DFT results

When holes in Ge8Te7Se (R3m) is calculated with HSE06+SOC, the Seebeck coefficient at 600 K (doping 1e+18 per cm³) is 539 μV/K, the Seebeck coefficient at 600 K (doping 1e+19 per cm³) is 383 μV/K, the Seebeck coefficient at 600 K (doping 1e+20 per cm³) is 195 μV/K and the Seebeck coefficient at 600 K (doping 1e+21 per cm³) is 53 μV/K.
When holes in Cu2CdGeTeS3 (Cm) is calculated with r2SCAN+SOC (remark: The undoped crystal's own electrons and holes change the coefficient by 10 μV/K or more up to 10¹⁸ per cm³ at 600 K and up to 10¹⁹ at 900 K, and the second set's often at heavier doping and lower temperature too. Those values, of which some even have their sign reversed, hang on the gap, and on giving electrons and holes the same relaxation time. r2SCAN usually makes a gap too narrow. HSE06 gives these bands a gap of 1.17 eV), the Seebeck coefficient at 600 K (doping 1e+18 per cm³) is 438 μV/K, the Seebeck coefficient at 600 K (doping 1e+19 per cm³) is 480 μV/K, the Seebeck coefficient at 600 K (doping 1e+20 per cm³) is 294 μV/K and the Seebeck coefficient at 600 K (doping 1e+21 per cm³) is 133 μV/K.